1. amorphous O-Sc (40 at.% Sc, balance O), gallium-for-scandium substitution (GaSc), averaged over sites: hybrid DFT (HSE06) (remark: this method failed its lab check; a learned potential made the glass) trap level Et − Ev (−2/0) 4.60 eV, trap depth Ec − Et (−2/0) 0.89 eV
2. LaAs2 (space group No. 14), germanium-for-arsenic substitution (GeAs), at (0.28, 0.62, 0.45) on a 4e lattice site: r2SCAN+rVV10 with HSE06 band edges trap level Et − Ev (−1/0) 0.14 eV, trap depth Ec − Et (−1/0) 0.26 eV
3. LaSb3Te6 (space group No. 11), native tellurium interstitial (Te_i): r2SCAN+rVV10 with HSE06 band edges trap level Et − Ev (0/+2) 0.12 eV, trap depth Ec − Et (0/+2) 0.71 eV
4. HfSiO4 (space group I41/amd), F on O's site next to a vacancy of Hf: hybrid DFT (HSE06) trap level Et − Ev (−3/−1) 1.92 eV, trap depth Ec − Et (−3/−1) 5.32 eV
5. ZnV2O6 (space group Pbcn), interstitial V: DD-RSH-CAM trap level Et − Ev (+4/+5) 1.50 eV, trap depth Ec − Et (+4/+5) 2.70 eV, trap level Et − Ev (+2/+4) 1.88 eV, trap depth Ec − Et (+2/+4) 2.32 eV, trap level Et − Ev (0/+2) 2.09 eV, trap depth Ec − Et (0/+2) 2.10 eV
6. rhombohedral Al4C3, nickel-for-aluminum substitution (NiAl), Wyckoff site 6c, atomic coordinates 0, 0, 0.29: r2SCAN with HSE06 band edges trap level Et − Ev (−1/0) 0.68 eV, trap depth Ec − Et (−1/0) 1.48 eV, trap level Et − Ev (−2/−1) 1.45 eV, trap depth Ec − Et (−2/−1) 0.70 eV, trap level Et − Ev (−3/−2) 2.14 eV, trap depth Ec − Et (−3/−2) 0.02 eV
7. Ba3Al3As5 (space group No. 167), arsenic on the aluminum site (AsAl), Wyckoff position 36f (0.03, 0.48, 0.05): DD-RSH-CAM (remark: further charges may be stable) trap level Et − Ev (0/+2) 0.35 eV, trap depth Ec − Et (0/+2) 1.74 eV, trap level Et − Ev (−1/0) 1.41 eV, trap depth Ec − Et (−1/0) 0.69 eV, trap level Et − Ev (−2/−1) 1.41 eV, trap depth Ec − Et (−2/−1) 0.69 eV
8. moganite (SiO2) (space group C2/c), interstitial Si: DD-RSH-CAM trap level Et − Ev (−2/−1) 8.60 eV, trap depth Ec − Et (−2/−1) 2.28 eV
9. CsTaB2O6 (space group No. 31), nitrogen-for-oxygen substitution (NO), Wyckoff site 2a, x = 0, y = 0.48, z = 0.74: hybrid DFT (HSE06) trap level Et − Ev (0/+1) 0.80 eV, trap depth Ec − Et (0/+1) 4.14 eV, trap level Et − Ev (−1/0) 2.42 eV, trap depth Ec − Et (−1/0) 2.52 eV
10. Mg2V2O7 (space group P-1), O vacancy, site 2i at 0.32 0.26 0.23: DD-RSH-CAM (remark: further charges may be stable) trap level Et − Ev (+1/+2) 2.77 eV, trap depth Ec − Et (+1/+2) 3.78 eV
11. SrS2 (space group No. 140), arsenic-for-sulfur substitution (AsS): DD-RSH-CAM trap level Et − Ev (0/+1) 0.16 eV, trap depth Ec − Et (0/+1) 2.84 eV, trap level Et − Ev (−1/0) 1.19 eV, trap depth Ec − Et (−1/0) 1.81 eV
12. alpha-Al2O3 (space group No. 167), lanthanum-for-aluminum substitution (LaAl): r2SCAN with HSE06 band edges trap level Et − Ev (0/+1) 1.50 eV, trap depth Ec − Et (0/+1) 6.59 eV
13. Ca5(BO3)3F (space group No. 8), nitrogen-for-oxygen substitution (NO), Wyckoff 4b, (x, y, z) = (0.43, 0.23, 0.24): hybrid DFT (HSE06) trap level Et − Ev (0/+1) 0.95 eV, trap depth Ec − Et (0/+1) 5.09 eV, trap level Et − Ev (−1/0) 2.72 eV, trap depth Ec − Et (−1/0) 3.32 eV
14. MgGe2O5 (space group No. 2), magnesium-site vacancy (VMg): hybrid DFT (HSE06) trap level Et − Ev (−2/−1) 1.59 eV, trap depth Ec − Et (−2/−1) 3.07 eV
15. Na2BeB2O5 (space group No. 15), beryllium on the boron site (BeB): r2SCAN with HSE06 band edges (remark: further charges may be stable) trap level Et − Ev (−1/0) 2.87 eV, trap depth Ec − Et (−1/0) 3.89 eV
16. wurtzite GaN (space group No. 186), silicon–carbon defect pair (SiGa–CGa): DFT (r2SCAN) (remark: at or just beyond a band edge in HSE06) trap level Et − Ev (0/+1) 2.73 eV
17. Y4N2S3 (space group Pnnm), interstitial S: r2SCAN with HSE06 band edges (remark: further charges may be stable) trap level Et − Ev (−2/0) 1.40 eV, trap depth Ec − Et (−2/0) 0.72 eV
18. Sb8Se3S9 (space group P-1), Se vacancy, site 2i at 0.27 0.3 0.29: r2SCAN+rVV10 with HSE06 band edges (remark: further charges may be stable) trap level Et − Ev (0/+2) 0.98 eV, trap depth Ec − Et (0/+2) 0.70 eV
19. DyPSe3S (space group No. 2), hydrogen at an interstitial site (H_i): r2SCAN+rVV10 with HSE06 band edges (remark: further charges may be stable; 4f levels left out) trap level Et − Ev (−1/+1) 1.54 eV, trap depth Ec − Et (−1/+1) 0.59 eV
20. In2S3 (space group No. 167), native indium interstitial (In_i): hybrid DFT (HSE06) (remark: further charges may be stable) trap level Et − Ev (+2/+3) 1.35 eV, trap depth Ec − Et (+2/+3) 0.04 eV, trap level Et − Ev (+1/+2) 1.37 eV, trap depth Ec − Et (+1/+2) 0.02 eV, trap level Et − Ev (0/+1) 1.39 eV, trap depth Ec − Et (0/+1) 0.00 eV
21. ScInF4 (space group No. 15), fluorine-site vacancy (VF), Wyckoff position 8f (0.11, 0.1, 0.94): r2SCAN with HSE06 band edges (remark: further charges may be stable) trap level Et − Ev (0/+1) 2.01 eV, trap depth Ec − Et (0/+1) 1.66 eV, trap level Et − Ev (−1/0) 2.50 eV, trap depth Ec − Et (−1/0) 1.17 eV
22. BeZnSn2As4 (space group No. 82), lithium-for-zinc substitution (LiZn): DD-RSH-CAM trap level Et − Ev (−1/0) 0.03 eV, trap depth Ec − Et (−1/0) 1.19 eV
23. bixbyite In2O3, silicon–gallium defect pair (SiIn–GaIn): PBE0 trap level Et − Ev (+1/+2) 1.03 eV
24. HfO2 (space group Pca21), vacancy of Hf next to a vacancy of O: hybrid DFT (HSE06) (remark: the host may rearrange around v_Hf–v_O(+1); the host may rearrange around v_Hf–v_O(0)) trap level Et − Ev (0/+1) 1.44 eV, trap depth Ec − Et (0/+1) 4.65 eV
25. amorphous O-Si-N (36.4 at.% Si and 18.2 at.% N, balance O), native oxygen interstitial (O_i), averaged over sites: hybrid DFT (HSE06) (remark: this method failed its lab check in oxides; a learned potential made the glass; HSE06 spreads holes too much in silica) trap level Et − Ev (−2/0) 2.61 eV, trap depth Ec − Et (−2/0) 2.84 eV
26. BaSrAg2Te2F2 (space group No. 99), oxygen-for-fluorine substitution (OF): r2SCAN with HSE06 band edges trap level Et − Ev (−1/0) 0.07 eV, trap depth Ec − Et (−1/0) 2.22 eV
27. ordered Mg0.25Hg0.75Te (space group No. 215), mercury-site vacancy (VHg): r2SCAN+rVV10 with HSE06 band edges (remark: further charges may be stable) trap level Et − Ev (0/+2) 0.02 eV, trap depth Ec − Et (0/+2) 0.74 eV, trap level Et − Ev (−2/0) 0.24 eV, trap depth Ec − Et (−2/0) 0.52 eV
28. Sr3WN4 (space group No. 31), niobium-for-tungsten substitution (NbW): r2SCAN with HSE06 band edges trap level Et − Ev (−1/0) 0.83 eV, trap depth Ec − Et (−1/0) 2.29 eV
29. KGeH3 (space group No. 11), germanium-site vacancy (VGe): r2SCAN with HSE06 band edges trap level Et − Ev (0/+2) 1.14 eV, trap depth Ec − Et (0/+2) 1.97 eV
30. cubic Zn2Ti3O8, hydrogen at an interstitial site (H_i): hybrid DFT (HSE06) (remark: further charges may be stable) trap level Et − Ev (0/+1) 3.86 eV, trap depth Ec − Et (0/+1) 0.56 eV
31. KSc2F7 (space group No. 65), native scandium interstitial (Sc_i): hybrid DFT (HSE06) (remark: further charges may be stable) trap level Et − Ev (+2/+3) 6.04 eV, trap depth Ec − Et (+2/+3) 2.30 eV, trap level Et − Ev (+1/+2) 7.89 eV, trap depth Ec − Et (+1/+2) 0.45 eV
32. M'-YTaO4 (space group No. 13), yttrium-site vacancy (VY): r2SCAN with HSE06 band edges trap level Et − Ev (−3/−2) 1.65 eV, trap depth Ec − Et (−3/−2) 4.03 eV